Calculated properties

Compound	Space group	Case	Theory	Result
C12H26Br2CaN6O8	No. 2	-	r²SCAN+rVV10	shear modulus G 8.5 GPa; elastic modulus 22.0 GPa; negative ratio of transverse to axial strain 0.29; theoretical density 1.81 g cm⁻³; bulk modulus of elasticity 16.4 GPa; universal elastic anisotropy index 2.5
LaY2Mg3Ir2Pd	No. 38	-	DFT-r2SCAN	plasma energy 2.92 eV; vF,rms 3.53 ×10⁵ m/s; resistivity–mean free path product (ρλ) 22.0 ×10⁻¹⁶ Ω m²; ħω_p,min 2.53 eV; maximum plasma frequency 3.49 eV; figure of merit ρλ along the optimal transport axis 14.9 ×10⁻¹⁶ Ω m²
NaZn2GaO4	I-42m	-	DFT-r2SCAN	lowest q = 0 optical phonon frequency ν_opt (minus sign if imaginary) 143.3 1/cm; average electronic part of the relative permittivity 3.597; long-wavelength refractive index n∞ averaged over polarisation directions 1.897; birefringence (ne − no) 0.001
SiGe4C	No. 156	pressurized to 6 GPa	GFN1-xTB (tight binding)	volume per atom 19.1 Å^3/atom
Mg4In3Bi2	No. 2	-	r²SCAN+rVV10	formation energy from the elements -0.08 eV per atom
Sc2ZrP3	No. 62	-	DFT-r2SCAN	plasma energy 4.03 eV; vF,rms 6.96 ×10⁵ m/s; resistivity–mean free path product (ρλ) 21.8 ×10⁻¹⁶ Ω m²; ħω_p,min 3.75 eV; maximum plasma frequency 4.43 eV; figure of merit ρλ along the optimal transport axis 18.1 ×10⁻¹⁶ Ω m²
SnCdSe2	No. 186	-	rVV10	formation energy from the elements -0.33 eV per atom
Ti4ZnCoN2	Amm2	+2.4% biaxial strain in the (010) plane, other dimensions held	DFT-HSE06	D(E) averaged from about 0.2 eV below to about 0.2 eV above EF 0.414 states/eV per atom; energy difference ΔE with respect to the unstrained lattice 18.70 meV/atom; mean in-plane stress (negative in compression) 9.836 GPa